First-principles data

According to r²SCAN+rVV10, Cs2AgRuCl6 [Fm-3m] has an average QTAIM atomic volume of Cs of 34.3 Å³, an average QTAIM atomic volume of Ag of 18.0 Å³, an average QTAIM atomic volume of Ru of 13.7 Å³ and an average QTAIM atomic volume of Cl of 26.8 Å³. According to r²SCAN+rVV10, Cs2SnI2Cl4 [I4/mmm] has an average QTAIM atomic volume of Cs of 38.5 Å³, an average QTAIM atomic volume of Sn of 14.0 Å³, an average QTAIM atomic volume of I of 45.9 Å³ and an average QTAIM atomic volume of Cl of 32.5 Å³. According to r2SCAN, Ti4VFe [C2/m] has an average QTAIM atomic volume of Ti of 13.0 Å³, an average QTAIM atomic volume of V of 18.1 Å³ and an average QTAIM atomic volume of Fe of 21.4 Å³. According to r²SCAN+U, RbNa2PuI6 [R3] has an average QTAIM atomic volume of Rb of 30.7 Å³, an average QTAIM atomic volume of Na of 10.7 Å³, an average QTAIM atomic volume of Pu of 23.4 Å³ and an average QTAIM atomic volume of I of 58.3 Å³. According to r2SCAN, Sc2AgSe [Cmcm] has an average QTAIM atomic volume of Sc of 12.1 Å³, an average QTAIM atomic volume of Ag of 29.0 Å³ and an average QTAIM atomic volume of Se of 29.4 Å³. At the r2SCAN level, LaMgRuIn3 [Pmma] shows an average QTAIM atomic volume of La of 24.5 Å³, an average QTAIM atomic volume of Mg of 6.7 Å³, an average QTAIM atomic volume of Ru of 25.5 Å³ and an average QTAIM atomic volume of In of 26.8 Å³. At the r²SCAN+U+rVV10 level, Tl2GaTiCl6 [P-1] shows an average QTAIM atomic volume of Tl of 32.0 Å³, an average QTAIM atomic volume of Ga of 21.6 Å³, an average QTAIM atomic volume of Ti of 9.5 Å³ and an average QTAIM atomic volume of Cl of 29.3 Å³. According to r²SCAN+rVV10, Na3AsBr6 [P21/c] has an average QTAIM atomic volume of Na of 9.9 Å³, an average QTAIM atomic volume of As of 15.7 Å³ and an average QTAIM atomic volume of Br of 37.8 Å³. At the r²SCAN+rVV10 level, Tl2AgBr3Cl [Amm2] shows an average QTAIM atomic volume of Tl of 30.3 Å³, an average QTAIM atomic volume of Ag of 22.7 Å³, an average QTAIM atomic volume of Br of 35.1 Å³ and an average QTAIM atomic volume of Cl of 29.7 Å³. According to r²SCAN+rVV10, Rb2GeAs2 [Ibam] has an average QTAIM atomic volume of Rb of 30.9 Å³, an average QTAIM atomic volume of Ge of 18.1 Å³ and an average QTAIM atomic volume of As of 42.2 Å³. At the r²SCAN+rVV10 level, CsCaIrCl6 [P312] shows an average QTAIM atomic volume of Cs of 38.6 Å³, an average QTAIM atomic volume of Ca of 13.1 Å³, an average QTAIM atomic volume of Ir of 15.0 Å³ and an average QTAIM atomic volume of Cl of 31.4 Å³. At the r2SCAN level, CoNiIrGa [F-43m] shows an average QTAIM atomic volume of Co of 10.9 Å³, an average QTAIM atomic volume of Ni of 10.3 Å³, an average QTAIM atomic volume of Ir of 18.2 Å³ and an average QTAIM atomic volume of Ga of 10.5 Å³.